Computed values

We ran PBEsol on GaSc3N4 (R-3m) and found that its conventional cell volume (hexagonal axes) is 257.8 Å³ and its number of atoms in the cell is 24.